| Formula | Space group | Method | Result |
|---|---|---|---|
| Li5Fe3O8 | P1 | r2SCAN+U | unit-cell volume (Z = 1) 138.7 Å³ |
| Bi2MnFeO6 | R3 | DFT-PBEsol | cell volume V (hexagonal axes) 350.4 Å³; number of formula units Z 3 |
| MoCu$_{4}$ | I4/m | DFT-r2SCAN | unit-cell volume (10 atoms) 124.4 Å³ |
| Nb$_{6}$Al$_{2}$C | I4/mmm | DFT-PBEsol | unit cell volume (18 atoms) 290.0 Å³ |